Computed values

orthorhombic PdGe was studied in MACE-MPA-0 (machine-learned potential), where its unit cell volume (Z = 4) equals 131.8 Å³.
Ba3Ca4O7 in Immm was studied in SevenNet-0 (machine-learned potential), where its unit cell volume equals 497.7 Å³ and its number of atoms in the cell equals 28.
V2Se3 in R-3c, no. 167 was studied in DFT-PBEsol (remark: not the ground state; doubtful), where its unit cell volume (hexagonal axes) equals 526.7 Å³ and its number of atoms in the cell equals 30.
Within r2SCAN+rVV10, TiYO2N in P6_3/mmc, no. 194 is found to have a unit cell volume of 124.5 Å³ and a number of formula units Z of 2.
Within r2SCAN+SOC, AgCu2In in F-43m is found to have a unit cell volume of 247.0 Å³ and a number of formula units Z of 4.
Within DFT-HSE06, Cr2FeMg28CaO32 in Fmmm, no. 69 is found to have a unit cell volume (256 atoms) of 2447 Å³.
A15 SnV3 was studied in DFT-HSE06, where its unit cell volume equals 118.4 Å³ and its number of formula units Z equals 2.
Within r2SCAN+U+rVV10, Cr2TlCs3Br9 in P-3m1, no. 164 is found to have a unit cell volume of 495.3 Å³ and a number of atoms in the cell of 15.
Within r2SCAN+rVV10, Si4GeSn3 in P2, no. 3 is found to have a unit cell volume of 202.3 Å³, a number of formula units Z of 1 and a volume per atom of 25.29 Å³.
Ba3SrBi2O in Immm was studied in PBEsol+D3, where its unit cell volume equals 475.5 Å³, its number of formula units Z equals 2 and its volume per atom equals 33.96 Å³.
Within DFT-HSE06, AgLaSrSe3 in P2_1/m, no. 11 is found to have a unit cell volume (12 atoms) of 339.3 Å³.
ScLiSi2O6 in Pbcn, no. 60 was studied in DFT-r2SCAN, where its unit cell volume (40 atoms) equals 443.6 Å³.